With r2SCAN with HSE06 band edges, we obtain for the mercury vacancy (V_Hg) in Cu2HgGeSeS3 (space group Cm, No. 8) (optimal growth conditions for forming the defect) an E_form (E_F at midgap) of 1.18 eV. Calculations on the tellurium vacancy (V_Te) in Pr2O2Te (space group I4/mmm, No. 139) (optimal growth conditions for forming the defect) with r2SCAN with HSE06 band edges (remark: further charges may be stable) yield an E_form (E_F at midgap) of -1.01 eV. With r2SCAN with HSE06 band edges, we obtain for nitrogen at the oxygen position (N_O) in BaO2 (space group C2/c, No. 15) (chemical potentials set by the host's decomposition products) an E_form (E_F at midgap) of 2.11 eV. With r2SCAN+rVV10 with HSE06 band edges, we obtain for carbon at the antimony position (C_Sb) in ordered In0.75Al0.25Sb (space group I-42m, No. 121) (optimal growth conditions for forming the defect) an E_form (E_F at midgap) of 2.66 eV. Calculations on the silver vacancy (V_Ag) in AgInGeTe4 (space group I-4, No. 82) (optimal growth conditions for forming the defect) with r2SCAN+rVV10 with HSE06 band edges yield an E_form (E_F at midgap) of 0.36 eV. With r2SCAN with HSE06 band edges, we obtain for selenium at the sulfur position (Se_S) in PtS (space group P42/m, No. 84) (optimal growth conditions for forming the defect) an E_form (E_F at midgap) of 0.28 eV. With r2SCAN+rVV10 with HSE06 band edges, we obtain for a selenium-on-antimony antisite defect (Se_Sb) in příbramite (CuSbSe2) (optimal growth conditions for forming the defect) an E_form (E_F at midgap) of 1.32 eV. Calculations on aluminum at the zinc position (Al_Zn) in ZnBe3Se4 (space group P-43m, No. 215) (optimal growth conditions for forming the defect) with r2SCAN with HSE06 band edges yield an E_form (E_F at midgap) of 0.16 eV. With r2SCAN with HSE06 band edges, we obtain for the lithium interstitial (Li_i) in cubic BAs (optimal growth conditions for forming the defect) an E_form (E_F at midgap) of 2.34 eV. Calculations on Mo on W's site in WMoSe4 (space group P-6m2) (in the growth that favours it most) with r2SCAN+rVV10 with HSE06 band edges yield an E_form (E_F at midgap) of -0.05 eV. Calculations on a phosphorus-on-aluminum antisite defect (P_Al) in ordered In0.875Al0.125P (space group F-43m, No. 216) (optimal growth conditions for forming the defect) with r2SCAN+rVV10 with HSE06 band edges yield an E_form (E_F at midgap) of 1.79 eV. With r2SCAN+rVV10 with HSE06 band edges, we obtain for the selenium vacancy (V_Se) in 2H-MoSe2 (optimal growth conditions for forming the defect) an E_form (E_F at midgap) of 1.85 eV. With r2SCAN with HSE06 band edges, we obtain for N on O's site in LiTlNd2Mo4O16 (space group C2/c) (site 8f at 0.15 0.17 0.04, in the growth that favours it most) an E_form (E_F at midgap) of 2.28 eV.